First-principles data

crystal & symmetry & functional & total magnetic moment [μB/formula unit] \\
\hline
L10 PtFe & No. 123 & GGA-PBEsol & 3.20 \\